Calculated properties

Formula	Space group	Case	Method	Result
orthorhombic CBr2Se4	Pna21, orthorhombic	P = 1 GPa	HSE06+D3(BJ)	theoretical minimum direct energy gap 2.219 eV
BaAgScSe3	P21/m	at 300 K	r2SCAN+rVV10	cutoff frequency for 50% of the phonon heat transport in 100 nm grains 37 cm^-1; cutoff frequency for 90% of the phonon heat transport in 100 nm grains 159 cm^-1